First-principles data

trigonal GST-147; rev-vdW-DF2; unit cell volume (12 atoms) 379.4 Å³